DFT results

At the r2SCAN+rVV10 level, the BaAgAsS$_{3}$(11$\bar{1}$) surface (C2/m, no. 12) (terminated by a half layer of S, with As beneath) shows a scalar surface stress ½ Tr f (positive if tensile) of -0.1 N/m.

According to HSE06, FeTiSbO$_{6}$ (P$\bar{3}$1c, no. 163) has a maximum absolute local magnetic moment on Fe (atomic-sphere integration) of 4.14 μ_B.

According to r2SCAN, Zr$_{3}$CSb (Cmcm, no. 63) has an unscreened Drude plasma energy of 3.11 eV, a lowest unscreened intraband plasma energy over electric-field directions of 2.29 eV, a lowest plasmon frequency of 17.84 eV, a solar absorptance α$_{s}$ (opaque) of 49 %, a fraction of daylight transmitted by a 10-nm-thick film of 31 % and a bandwidth of hyperbolic dispersion of 0.00 eV.

At the r2SCAN with spin–orbit coupling level, holes in Sr2As6O11 (P1) shows a largest ratio of power factor to scattering time at 300 K of 4.9 ×10¹⁰ W/(m K² s), a largest ratio of power factor to scattering time at 600 K of 6.9 ×10¹⁰ W/(m K² s) and a largest ratio of power factor to scattering time at 900 K of 7.3 ×10¹⁰ W/(m K² s).

According to r2SCAN with HSE06 band edges, a sulfur monovacancy (VS) in Tl$_{3}$BS$_{3}$ (P2$_{1}$/m, no. 11) (4f position, fractional coordinates 0.25, 0.59, 0.18) (remark: further charges may be stable) has an ε(2+/0) − E$_{v}$ of 1.45 eV and an E$_{c}$ − ε(2+/0) of 0.30 eV.

At the r2SCAN level, BaIrPd2In4 (R-3m) shows a density of states at the Fermi energy including spin-orbit interaction of 0.42 per eV per atom.

At the PBEsol level, Sc$_{8}$Zr$_{2}$MgZn (I4/mmm, no. 139) shows a bulk modulus B$_{0}$ of 64 GPa.

At the r2SCAN+rVV10 level, PdInSn (Fmmm, no. 69) shows a work of adhesion W$_{ad}$ on GaN(10$\bar{1}$0) (r2SCAN+rVV10) of 1.19 J m-2 and a wetting ratio with the (10$\bar{1}$0) surface of GaN calculated using r2SCAN with rVV10 nonlocal correlation of 0.64.

At the r2SCAN level, Co3Ir (P63/mmc) shows a shear modulus of 87 GPa and a modulus of elasticity of 233 GPa.

At the r2SCAN level, the hexagonal Laves phase VBe$_{2}$(11$\bar{2}$2) surface shows a surface energy of 2.90 J m-2.

According to r2SCAN, Zr$_{2}$Ni$_{2}$Rh$_{4}$B (I4/mmm, no. 139) has a mean Bader atomic volume of zirconium of 12.2 Å³, a mean Bader atomic volume of nickel of 12.4 Å³, a mean Bader atomic volume of rhodium of 16.8 Å³ and a mean Bader atomic volume of boron of 6.2 Å³.

According to r2SCAN with HSE06 band edges, Sb vacancy in IrSbP (P21/c) has an ε(1+/0) − E$_{v}$ of 0.24 eV, an E$_{c}$ − ε(1+/0) of 1.22 eV, an ε(0/1-) − E$_{v}$ of 0.76 eV, an E$_{c}$ − ε(0/1-) of 0.70 eV, an ε(1-/2-) − E$_{v}$ of 0.99 eV and an E$_{c}$ − ε(1-/2-) of 0.47 eV.

According to r2SCAN, NiHf$_{2}$S$_{4}$ (Cm, no. 8) (600 K) has a cubic anharmonic force as a percentage of the harmonic force at classical thermal displacements of 24, a percent 4-phonon contribution to τ⁻¹ of heat-carrying phonons of 8 and a coherence contribution to lattice thermal conductivity in percent of 3.

According to r2SCAN+U+rVV10, TlBiVCl$_{6}$ (P$\bar{3}$1c, no. 163) has a principal EFG component V$_{zz}$ at the Tl site of -2.58 ×10²¹ V/m², an EFG asymmetry parameter η at the Tl site of 0.00, a principal EFG component V$_{zz}$ at the Bi site of 6.45 ×10²¹ V/m², an EFG asymmetry parameter η at the Bi site of 0.02, a size of the Bi NMR quadrupolar coupling C$_{Q}$ of 65.8 MHz and a frequency of the uppermost Bi NQR line of 11.0 MHz.

According to r2SCAN, Y3Pt2Ga7 (Cmmm) has an interband contribution to ε$_{2}$ at 3 eV of 9.7 and an interband contribution to ε$_{2}$ at 5 eV of 9.7.

At the r2SCAN+rVV10 shifted to the HSE06 gap level, RbSmSe$_{2}$ (R$\bar{3}$m, no. 166) shows an ordinary-ray index of refraction at a wavelength of 589 nm of 2.47 and a real part of the refractive index for E ∥ c at 589 nm of 2.31.

At the PET-OMat-S (machine-learned potential) level, Zr$_{4}$Ir$_{2}$Co (R$\bar{3}$m, no. 166) ((0001) in-plane biaxial strain of +2%, no out-of-plane cell relaxation) shows an elastic strain energy of 15.15 meV/atom and an average in-plane stress (tensile positive) of 6.014 GPa.

According to LDA, NaLiH$_{4}$O$_{2}$BrI (Pm, no. 6) (at 8 GPa) has a min. optical phonon freq. at Γ (imag. as negative) of 87.71 cm⁻¹, an ε$_{∞}$ (isotropic average) of 3.493 and a direction-averaged n(0) of 1.869.

At the r2SCAN shifted to the HSE06 gap level, ThTa4O12 (I4/mmm) shows a long-wavelength refractive index of 2.11, an electronic dielectric constant of 4.46, a n at 589 nm of 2.18, a zero-frequency electronic birefringence Δn(0) of 0.137, a Δn at 589 nm of 0.158 and an Abbe number of 24.

According to r2SCAN+rVV10, amorphous Ge40Se38Te22 (remark: a learned potential made the glass; this method failed its lab check; its conductivities tend to be low) has a κ$_{AF}$(600 K) of 0.157 W/(m·K).

According to r2SCAN+U, Zn3CoO4 (Pmn21) has a bulk modulus B$_{0}$ of 149 GPa.

According to r2SCAN+rVV10, W3Te2Se4 (P-6m2) has a volume of 22.9 Å3/atom.

According to r2SCAN, Sr$_{4}$Bi$_{2}$O$_{9}$ (P2$_{1}$/c, no. 14) has a b-axis hole mass m$_{h}$,b of 15 m_0 and a hole eff. mass (12° from ab-plane normal) of 41 m_0.

At the HSE06 level, the MgAlCrO$_{4}$ spinel(013) surface (Imma, no. 74) (terminated by a half layer of Cr, with 2 O beneath, from the bulk band edges) shows a CBM depth below vacuum of 1.58 eV.